Simulation summary

Task: estimate the DFT-LDA result for tetragonal CsO2 [I4/mmm].
Answer: volume of the conventional unit cell (Z = 2) 125.1 Å³

Task: estimate the PET-MAD-S 1.6 (machine-learned potential) result for BeCdSe2 [#5].
Answer: volume of the conventional unit cell 179.5 Å³ and number of formula units Z 2

Q: What does r2SCAN+U give for CoMnGaO4 [#91]?
A: The volume of the conventional unit cell is 297.4 Å³, the number of formula units Z is 4 and the volume per atom is 10.62 Å³.

Q: What does r2SCAN+rVV10 give for LaGaSb2 [#20]?
A: The volume of the conventional unit cell is 440.6 Å³ and the number of atoms in the cell is 16.

Task: estimate the r2SCAN+rVV10 result for NbS4 [#2].
Answer: volume of the conventional unit cell (10 atoms) 236.9 Å³

Q: What does DFT (r2SCAN) give for SnSiO4 [#164]?
A: The volume of the conventional unit cell is 260.4 Å³, the number of formula units Z is 2 and the volume per atom is 21.70 Å³.

Q: What does EAM (force field) give for CoPtCuNi [#99]?
A: The volume of the conventional unit cell (Z = 1) is 47.84 Å³.

Task: estimate the r2SCAN+U result for MnBrCl2 [Immm].
Answer: volume of the conventional unit cell (8 atoms) 207.7 Å³ and volume per atom 25.96 Å³